Computed values

r²SCAN predicts that Ag2CdGeS4 (space group I-42m) has a refractive indices for light polarised (across c) of 2.532 and a refractive indices for light polarised (along c) of 2.605.
r²SCAN predicts that cubic RaNbO3 (space group Pm-3m, No. 221) has an absorption of a small sphere in water (400 to 700 nm) of 3.9 μm²/μm³ and an absorption of a small sphere in water (700 to 1350 nm) of 52 μm²/μm³.
r²SCAN gives orthorhombic VWO5 (space group Amm2, No. 38) a lowest optical phonon at the zone centre (negative if imaginary) of -449.9 cm⁻¹.
r²SCAN predicts that orthorhombic NaSiP (space group Cmcm, No. 63) has a states at the Fermi level per eV per atom of its element (Si 3p) of 0.053 and a states at the Fermi level per eV per atom of its element (P 3p) of 0.066.
r²SCAN gives MgRhSi3 (space group Imm2) an elastic constant (C11) of 138 GPa, an elastic constant (C12) of 78.3 GPa, an elastic constant (C13) of 59.6 GPa, an elastic constant (C22) of 174 GPa, an elastic constant (C23) of 102 GPa and an elastic constant (C33) of 260 GPa.
r²SCAN gives rhombohedral Zn2InAl3O8 (space group R-3m, No. 166) a hole mass (harmonic mean over directions) of 1.772 m_e.
r²SCAN gives monoclinic Ba2IrZn2 (space group C2/m, No. 12) an energy of formation of -0.27 eV per atom.
r²SCAN predicts that hexagonal Zr5MnAs3 (space group P6_3/mcm, No. 193) has a volume of 18.5 Å³ per atom.
r²SCAN+rVV10 gives Pnma NdScO3(001) on Pnma SrSnO3(001) a work of separation of 3.30 J/m², a shortest distance across of 2.06 Å and an interface dipole of -0.51 eV.
r²SCAN predicts that fcc cobalt metal has a shear modulus of 107 GPa and a Young's modulus of 276 GPa. In experiments on Co (Fm-3m), the Young's modulus is 199.7 GPa (β (fcc), 298 K). In experiments on Co (P63/mmc), the shear modulus is 74.82 GPa (polycrystal, 298 K).
LDA predicts that orthorhombic MgCuZn2 (space group Cmmm, No. 65) has a calculated band gap of 0.00 eV.
PBEsol gives Ge2BiAsTe5 (space group Cm) a lowest optical phonon at the zone centre (negative if imaginary) of -48.19 cm⁻¹.
r²SCAN+rVV10 predicts that monoclinic C12H12AlCl2N (space group P2_1, No. 4) has a nearest neighbours (H–C) of 1.08 Å, a nearest neighbours (C–C) of 1.37 Å, a nearest neighbours (N–C) of 1.47 Å, a nearest neighbours (Al–C) of 1.94 Å and a nearest neighbours (Al–Cl) of 2.14 Å.
r²SCAN predicts that cubic Mn4P6ON12 (space group I-43m, No. 217) has a mean Bader charge (Mn) of 1.43 e, a mean Bader charge (P) of 3.65 e, a mean Bader charge (O) of -1.43 e and a mean Bader charge (N) of -2.18 e.
rev-vdW-DF2 gives CaIr2Al7 (space group I4/mmm) (remark: doubtful: it includes the strain energy of another functional's geometry) an energy of formation of -0.52 eV per atom.
r²SCAN gives tetragonal Sc2WCo5B2 (space group P4/mbm, No. 127) a magnetisation of 0.31 T and a spin polarisation at Fermi level of 77 %.